Simulation summary

## IrPtTi2 in Cmmm, no. 65
r2SCAN results
interband imaginary permittivity ε″ at 0.5 eV: 39
interband imaginary permittivity ε″ at 0.75 eV: 22
interband imaginary permittivity ε″ at 1 eV: 25
interband imaginary permittivity ε″ at 1.25 eV: 22
interband imaginary permittivity ε″ at 1.5 eV: 26
interband imaginary permittivity ε″ at 2 eV: 26